DFT-PBEsol run on Sc2Zr2Ti3MnP4 in Cmm2 (remark: another spin order may be lower) finished: total magnetic moment per formula unit = 0.68 Bohr magnetons
DFT-r2SCAN run on F48 Ga8 H2 K4 Mg8 N1 Na1 O2 Rb2 in P1, No. 1 finished: total magnetic moment per formula unit = 0.00 Bohr magnetons
DFT-r2SCAN run on N2 Sc3 in R-3m, No. 166 finished: total magnetic moment per formula unit = 0.00 Bohr magnetons
r²SCAN+rVV10 run on K1 Nb1 Se2 in P21/m, No. 11 finished: total magnetic moment per formula unit = 0.00 Bohr magnetons
DFT-PBE run on Cs2 Mn1 Se2 in Ibam, No. 72 finished: total magnetic moment per formula unit = 0.00 Bohr magnetons
DFT-HSE06 run on Co2 Mn2 Ni3 Pt1 in C2/m, No. 12 (remark: not the ground state) finished: total magnetic moment per formula unit = 0.04 Bohr magnetons
TPSS run on Nb1 Se4 V1 in P-6m2, No. 187 finished: total magnetic moment per formula unit = 1.02 Bohr magnetons
HSE06+D3 run on Cd1 Ga4 S1 Sb4 in R3m, No. 160 finished: total magnetic moment per formula unit = 0.00 Bohr magnetons
DFT-r2SCAN run on CsCl-type rhodium aluminide finished: total magnetic moment per formula unit = 0.00 Bohr magnetons
TASK run on MgFeC2O6 in R-3 (remark: other calculations of this phase find no net moment) finished: total magnetic moment per formula unit = 4.0 Bohr magnetons
DFT-r2SCAN run on Al1 Na1 Te2 in I4/mcm, No. 140 finished: total magnetic moment per formula unit = 0.00 Bohr magnetons
DFT-r2SCAN run on Cs2 Ni1 O3 in Immm, No. 71 (remark: the magnetic order is undecided) finished: total magnetic moment per formula unit = 2.43 Bohr magnetons
DFT-PBEsol run on Co1 Mn1 Rh1 Si1 in F-43m, No. 216 finished: total magnetic moment per formula unit = 5.0 Bohr magnetons
r²SCAN+U run on Ag1 F2 Fe1 O1 in Pmma, No. 51 finished: total magnetic moment per formula unit = 0.00 Bohr magnetons
DFT-HSE06 run on Tl2TeO3 (thallium(I) tellurite) in P63, No. 173 finished: total magnetic moment per formula unit = 0.00 Bohr magnetons
DFT-r2SCAN run on Ag1 Ga1 Lu1 in P-62m, No. 189 finished: total magnetic moment per formula unit = 0.00 Bohr magnetons